| Formula | Space group | Method | Remark | Result |
|---|---|---|---|---|
| Ti6Mn3TlIn2 | Cmmm | DFT-LDA | - | volume of the unit cell (Z = 2) 366.5 Å³ |
| VAu2 intermetallic | No. 71 | DFT (PBEsol) | not the ground state | conventional cell volume (6 atoms) 95.34 Å³ |
| NbPd2Al intermetallic | No. 123 | HSE06 hybrid DFT | - | volume of the unit cell 60.04 Å³; number of atoms in the cell 4 |
| β-Ag2Te | P21/c | r2SCAN+rVV10 | - | unit cell volume 276.7 Å³; number of formula units Z 4 |